monoclinic selenium monosulfide (space group C2, monoclinic), p-type carriers by r2SCAN with spin–orbit coupling -> thermopower at 900 K for a doping level of 1e+18 cm⁻³ 714 μV/K, thermopower at 900 K for a doping level of 1e+19 cm⁻³ 517 μV/K, thermopower at 900 K for a doping level of 1e+20 cm⁻³ 322 μV/K, thermopower at 900 K for a doping level of 1e+21 cm⁻³ 152 μV/K